Simulation summary

crystal	symmetry	functional	result
hexagonal LuMn<sub>6</sub>Sn<sub>6</sub>	P6/mmm	DFT-r2SCAN	unit cell volume (Z = 1) 247.4 Å³; volume per atom 19.03 Å³
hexagonal Y<sub>2</sub>Ni<sub>12</sub>P<sub>7</sub>	P-6	DFT-r2SCAN	unit cell volume 256.4 Å³; number of formula units Z 1
tetragonal CaCdW<sub>2</sub>O<sub>8</sub>	I-4	DFT-r2SCAN	unit cell volume 305.3 Å³; number of formula units Z 2
ZrIBr	Cm	PET-OMat-S+D3(BJ) (machine-learned potential)	unit cell volume (Z = 4) 343.1 Å³